DFT results

rock-salt SnSe (Fm-3m), (210) surface
functional: DFT (PBE)
γ_surf: 0.17 J m⁻²